r2SCAN predicts that Zr5Sn3B (P63/mcm, #193) has a σ_abs/V for a small spherical nanoparticle in water at λ = 400–700 nm of 12 μm²/μm³ and a σ_abs/V for a small spherical nanoparticle in water at λ = 700–1350 nm of 5.3 μm²/μm³.
r2SCAN+rVV10 gives K2BeGeSe4 (I-4, #82) a ΔE_hull of 26 meV per atom, an E_coh of 3.54 eV per atom and a mass density of 3.79 g cm⁻³.
HSE06 predicts that a Na self-interstitial in antifluorite Na2S has an ε(+/0) − Ev of 3.42 eV and an Ec − ε(+/0) of 0.11 eV.
r2SCAN predicts that Sr3Au4 (R-3, #148) has a spectral reflectance R(λ) at 450 nm of 46 %, a spectral reflectance R(λ) at 550 nm of 45 %, a spectral reflectance R(λ) at 633 nm of 46 % and a spectral reflectance R(λ) at 650 nm of 46 %.
r2SCAN predicts that RbGa3(SeO3)2F6 (P63mc, #186) has a rigidity modulus of 25.7 GPa, a Young's modulus of 63.5 GPa, a Poisson's ratio (μ) of 0.23, a mass density of 4.20 g cm⁻³, a hydrostatic bulk modulus of 33.6 GPa and a universal anisotropy of 2.3.
r2SCAN gives BaSrMgAg (Amm2, #38) an average Bader volume of Ba of 36.9 Å³, an average Bader volume of Sr of 28.6 Å³, an average Bader volume of Mg of 36.7 Å³ and an average Bader volume of Ag of 51.4 Å³.
AM05 predicts that BaIn6Si2 (P4/mmm) (on the lattice of BaIn6Al2) has a density of states N(E) averaged over approximately EF ± 0.2 eV of 0.520 states/eV per atom.
HSE12s gives HfZrCo2Zn (Imm2, #44) a softest optical mode frequency at q = 0 (negative if unstable) of 76.82 cm-1.